Computed values

scheelite-type NaIO4 by BLYP (remark: of the electrons alone, at long wavelengths) → refractive index 1.74, birefringence 0.0510; vs measured: refractive index = 1.705 (H0_4, tetragonal, at 589 nm, in the basal plane)